Computed values

1. rhombohedral CuGeAsS [R3m, #160], Si_Ge, substituted fraction x = 1/13: DFT-PBEsol density of states within about 0.4 eV of the Fermi level 0.118 states/eV per atom
2. rhombohedral ZrSc8C6 [R-3, #148], at a pressure of 1.5 GPa: TASK density of states within about 0.4 eV of the Fermi level 0.340 states/eV per atom
3. W2P3 [C2/m], S substituting for P (site 1 of 3), 1 in 18: rev-vdW-DF2 density of states within about 0.4 eV of the Fermi level 0.362 states/eV per atom
4. Mn2FeGa3 [P4/mmm]: DFT-PBEsol density of states within about 0.4 eV of the Fermi level 0.691 states/eV per atom, spin polarisation near the Fermi level -35.57 %, largest spin moment on one atom 2.433 μB
5. monoclinic Ni3PdTi2HfP4 [Pm, #6], (001) in-plane biaxial strain of +2%, no out-of-plane cell relaxation: DFT-r2SCAN density of states within about 0.4 eV of the Fermi level 0.359 states/eV per atom, energy relative to the unstrained cell 12.76 meV/atom, mean in-plane stress, positive in tension 6.848 GPa
6. monoclinic Pd2Pt4V [C2/m, #12], neutral antisite vanadium on the palladium sublattice, 28-site supercell: r2SCAN+SOC density of states within about 0.4 eV of the Fermi level 0.944 states/eV per atom
7. rhombohedral MoBaF6 [R-3, #148]: DFT-PBEsol density of states within about 0.4 eV of the Fermi level 0.519 states/eV per atom, spin polarisation near the Fermi level 100 %, largest spin moment on one atom 1.232 μB
8. rhombohedral CuSr2Ba [R3m, #160], La_Sr (site 2 of 2), substituted fraction x = 1/14: DFT-r2SCAN density of states within about 0.4 eV of the Fermi level 1.043 states/eV per atom
9. Ir2GaGe [Pmc21], 1 + 1 superlattice: DFT-PBEsol density of states within about 0.4 eV of the Fermi level 0.332 states/eV per atom
10. orthorhombic Al3RuNi [Cmme, #67], SL with (m, n) = (2, 2): BEEF-vdW density of states within about 0.4 eV of the Fermi level 0.403 states/eV per atom
11. triclinic GaBiAg2Se4 [P-1, #2], C2/m ordering: DFT-r2SCAN density of states within about 0.4 eV of the Fermi level 0.187 states/eV per atom
12. monoclinic Zn2Pt3La2 [P21/m, #11]: optB88-vdW density of states within about 0.4 eV of the Fermi level 0.514 states/eV per atom
13. Ti5MoN6 [P-3m1]: DFT-r2SCAN density of states within about 0.4 eV of the Fermi level 0.465 states/eV per atom
14. tetragonal Al4Ga3Ba2Ge [P-4m2, #115], neutral Ga_i, 40-site supercell: DFT-r2SCAN density of states within about 0.4 eV of the Fermi level 0.268 states/eV per atom
15. Sr2ZrAlO6 [I4/mmm], S substituting for O, 1 in 18: DFT-PBEsol density of states within about 0.4 eV of the Fermi level 0.478 states/eV per atom
16. orthorhombic Zn3AgBa2 [Fmmm, #69], Au_Ag, substituted fraction x = 1/4: mBEEF density of states within about 0.4 eV of the Fermi level 0.703 states/eV per atom
17. SrCa2Ga2 [I4/mmm], Ba substituting for Sr, 1 in 5: DFT-PBEsol density of states within about 0.4 eV of the Fermi level 0.879 states/eV per atom
18. Hf2PdGe2 [P4/mbm]: BEEF-vdW density of states within about 0.4 eV of the Fermi level 0.403 states/eV per atom
19. tetragonal AgCu3Mg4Ba4 [I4mm, #107]: r2SCAN+SOC density of states within about 0.4 eV of the Fermi level 0.707 states/eV per atom
20. L10 AlTi: SCAN+rVV10 density of states within about 0.4 eV of the Fermi level 0.794 states/eV per atom
21. monoclinic Zn4Pd4ScYSr2 [C2/m, #12]: r2SCAN+rVV10+SOC density of states within about 0.4 eV of the Fermi level 0.578 states/eV per atom
22. tetragonal In6Y [P4/nbm, #125]: HISS density of states within about 0.4 eV of the Fermi level 0.206 states/eV per atom
23. cubic Nb3Te [Pm-3n, #223], Mg_Nb, substituted fraction x = 1/24: DFT-PBEsol density of states within about 0.4 eV of the Fermi level 0.563 states/eV per atom
24. WC-type RuC: MS-PBEl density of states within about 0.4 eV of the Fermi level 0.595 states/eV per atom